compound	space group	method	shear modulus [GPa]	Young's modulus [GPa]	Poisson ratio	density [g/cm³]	hydrostatic bulk modulus [GPa]	universal anisotropy index
A15 V3Pd	Pm-3n	r²SCAN	91.7	236	0.29	7.79	184	0.47
NiZnSi	P4/nmm	r²SCAN	47.8	128	0.34	6.39	125	0.45
hexagonal Nb₄InB₂P	P6̄m2	r²SCAN	107	266	0.24	7.27	173	0.23
rhombohedral RuPd₂Pt₂	R3̄m	r²SCAN	76.0	206	0.36	15.8	241	0.61
orthorhombic CaMgGeO₄	Pnma	r²SCAN	54.5	139	0.28	3.73	104	0.19
La4Co3FeO12	P-1	r2SCAN+U	79.4	207	0.31	7.06	179	0.16
cubic Ag₂Pt₂O₇	Fd3̄m	r²SCAN	82.7	216	0.30	9.39	183	0.02
rhombohedral Pt₃AlO₈	R3̄m	r2SCAN+rVV10	48.1	122	0.27	8.99	54.2	8.5